[TASK] As1 Ca1 Cl1 Sr1 (space group R3m): mh* (harmonic average over directions) = 0.882 m0
[r2SCAN+rVV10] In3 Sc3 Te8 U1 (space group R-3m): partial DOS of Sc 3d states at EF per eV and Sc atom = 0.16, partial DOS of In 5s states at EF per eV and In atom = 0.095, partial DOS of In 5p states at EF per eV and In atom = 0.020, partial DOS of U 6d states at EF per eV and U atom = 0.046, partial DOS of U 5f states at EF per eV and U atom = 2.05, partial DOS of Te 5s states at EF per eV and Te atom = 0.004
[r2SCAN + SOC] C2 Fe1 Ga1 V4 (space group P-6m2): magnetocrystalline anisotropy K = -1.30 MJ/m³, MAE = -0.75 meV per magnetic atom, spin-only saturation magnetization μ₀M_s = 0.18 T
[r²SCAN] Cs3Ba4(CO3)3F5 (space group P63mc): bulk modulus = 42.2 GPa
[r2SCAN + SOC] Bi1 Ga1 Se3 (space group Ama2), electron carriers: Seebeck coefficient at 600 K and a carrier concentration of 1e+18 cm⁻³ = -539 μV K⁻¹, Seebeck coefficient at 600 K and a carrier concentration of 1e+19 cm⁻³ = -346 μV K⁻¹, Seebeck coefficient at 600 K and a carrier concentration of 1e+20 cm⁻³ = -188 μV K⁻¹, Seebeck coefficient at 600 K and a carrier concentration of 1e+21 cm⁻³ = -74 μV K⁻¹
[r2SCAN+rVV10] non-crystalline gallium zinc tin oxide (Zn/(Ga+Zn+Sn) = 0.32, Sn/(Ga+Zn+Sn) = 0.05) (remark: a learned potential made the glass): density d = 5.32 g/cc
[r2SCAN+rVV10] Ca1 In2 Se4 (space group Cccm), at 300 K: lattice contribution to the thermal conductivity = 1.2 W m⁻¹ K⁻¹, isotopically pure lattice thermal conductivity = 1.3 W m⁻¹ K⁻¹, lattice thermal conductivity κL for 100 nm grains = 0.99 W m⁻¹ K⁻¹, lattice thermal diffusivity (D_lat) = 0.86 mm²/s, ρc_v = 1.46 MJ/(m³ K), anharmonic linewidth/frequency (heat-capacity-weighted, %) = 3.4
[r²SCAN] As1 Ba5 Ga5 (space group P-6m2): C11 = 65.9 GPa, C12 = 18.9 GPa, C13 = 16.4 GPa, C33 = 74.4 GPa, C44 = 18.5 GPa
[r2SCAN with HSE06 band edges] Mg1 N2 Zr1 (space group I41/amd), Mg interstitial (remark: further charges may be stable): (+/2+) CTL above the VBM = 1.59 eV, (+/2+) CTL below the CBM = 0.01 eV, (0/+) CTL above the VBM = 1.59 eV, (0/+) CTL below the CBM = 0.00 eV
[GGA-PBEsol] MgCdSnS3 (space group P3m1): mean atomic volume = 20 Å3/atom
[r²SCAN] Au1 Ga4 Ni3 Y2 (space group P-4m2): per-atom electron population of the occupied Ga(4s) states = 1.2, centre of gravity of the occupied Ga 4s states with respect to the Fermi energy = -6.83 eV, per-atom electron population of the occupied Ga(4p) states = 2.4, centre of gravity of the occupied Ga 4p states with respect to the Fermi energy = -3.03 eV
[r2SCAN+rVV10] Sb4 Sn1 Te7 (space group P-3m1) (remark: without LO-TO splitting): top zone-centre optical mode = 170 1/cm
[r²SCAN] BeTe (space group P63mc), (11-21) surface (remark: may be polar): surface energy γ = 0.6 J m-2
[r2SCAN+U+rVV10] Cl8 Li2 Mn1 Sr1 (space group P-1): magnetic moment per atom = 0.0 μB/atom
[r²SCAN] Pd2 Sn2 Sr1 (space group C2/m): reflectance at 450 nm = 39 %, reflectance at 550 nm = 59 %, reflectance at 633 nm = 59 %, reflectance at 650 nm = 59 %
[r²SCAN] Nd2 O5 S2 Zr2 (space group I4/mmm): conduction-band density-of-states effective mass = 1.3 m0, NC (300 K) = 3.6e+19 cm⁻³, energy of the next conduction band above the lowest one = 0.00 eV, hole mass = 0.71 m0, hole density-of-states effective mass = 2.5 m0, valence band effective density of states Nv at 300 K = 9.6e+19 cm⁻³
[r²SCAN] LaMg6Ge2 (space group P4/mmm): Re(ε) at 633 nm = -11, ε2 at 633 nm = 29
[r²SCAN] Ba4 Pd3 (space group R-3m) (remark: metallic, and in good metals electrons carry most of the heat): B/G ratio = 2.64, P-wave velocity VP = 2.67 km/s, shear-wave speed cs = 1.34 km/s, mean sound speed = 1.50 km/s, Debye temperature θD = 139 K, κph,min = 0.29 W m⁻¹ K⁻¹
[HSEsol] Cd2 Se1 Te2 Zn1 (space group I-4m2), (100) face, 8.8 Å film: theoretical lowest direct bandgap = 2.095 eV
[r²SCAN] Ba1 La2 O8 Te1 (space group P-1): √⟨u_a²⟩ of Te at 298 K = 0.076 Å, RMS atomic displacement (Te, b axis, 298 K) = 0.075 Å, u_rms of Te along c at 298 K = 0.072 Å, √⟨u_a²⟩ of O at 298 K = 0.134 Å, RMS atomic displacement (O, b axis, 298 K) = 0.129 Å, u_rms of O along c at 298 K = 0.114 Å
[r²SCAN] BaPdGe3 (space group I4mm): magnetic moment per atom = 0.0 μB/atom
[r2SCAN shifted to the HSE06 gap] Cs2 O12 Sn1 W3 (space group C2): E_onset (direct absorption, α = 1/μm) = 4.60 eV, theoretical absorption onset relative to the band gap = 0.19 eV, E_onset (direct absorption, α = 10/μm) = 5.10 eV, α_dir(589 nm) = 0.00 per μm, photovoltaic efficiency limit of a 0.5 μm film from direct optical transitions = 0.0 %
[r2SCANh] Ir1 O9 Ta3 (space group P6322): theoretical Eg (direct) = 3.18 eV, theoretical band gap with SOC = 2.81 eV, ρ_calc = 9.76 g/cc, E_hull (compound itself excluded from the hull) = 54 meV/atom
[r2SCAN with HSE06 band edges] clinopyroxene ZnSiO3 (remark: only lower bounds): depth of the n-type pinning level below EC = 0.71 eV